compound, space group, method, result
SrLaCu₂P₂, P-3m1, LDA, conventional cell volume 115.5 Å³; number of atoms in the cell 6
Sc2V2AsP3O16, Cm, PET-OMat-S (machine-learned potential), conventional cell volume (48 atoms) 574.9 Å³; volume per atom 11.98 Å³
Ag2ZnSnSTe3, Cm, optB88-vdW, conventional cell volume 496.7 Å³; number of atoms in the cell 16
MnP-type nickel monosilicide, Pnma, LDA, conventional cell volume 91.74 Å³; number of formula units Z 4
In₄SnSe₈, R3m, r²SCAN, "conventional cell volume (hexagonal axes, 39 atoms) 1069 Å³"
Be3MgS2Te2, R3m, vdW-DF-cx, conventional cell volume (hexagonal axes) 492.9 Å³; number of formula units Z 3
D019 WIr₃, P6₃/mmc, PBE, conventional cell volume 117.8 Å³; number of formula units Z 2
Sr₂RuH₆, Fm-3m, r2SCAN+SOC, conventional cell volume (Z = 4) 437.4 Å³
InGaNAs, R3m, PBEsol, conventional cell volume (hexagonal axes) 453.8 Å³; number of formula units Z 6
BaCeN₂, P6₃/mmc, PBEsol, conventional cell volume (8 atoms) 143.3 Å³
FePd4, P4/mmm, r²SCAN, conventional cell volume 290.0 Å³; number of formula units Z 4; volume per atom 14.50 Å³
RhPb₂, Fm-3m, PET-OMAD-S (machine-learned potential), conventional cell volume 282.0 Å³; number of atoms in the cell 12; volume per atom 23.50 Å³
Ta₄VRe₆Si, Amm2, N12, conventional cell volume (24 atoms) 362.9 Å³
CaPdAg, Imma, HSE06, conventional cell volume (12 atoms) 247.5 Å³
VTaCSi, R3m, PBE, "conventional cell volume (hexagonal axes, Z = 3) 155.3 Å³"
Ga₃AlP₂As₂, Fmm2, TM, conventional cell volume 681.2 Å³; number of formula units Z 4